DFT results

When interstitial lithium in magnesium antimonide (Mg3Sb2) in P-3m1, No. 164 (growth conditions giving the lowest defect formation energy) is calculated with r2SCAN+rVV10 with HSE06 band edges, the defect formation energy at the valence band maximum (q = +1) is 0.21 eV and the defect formation energy at the valence band maximum (q = 0) is 0.83 eV.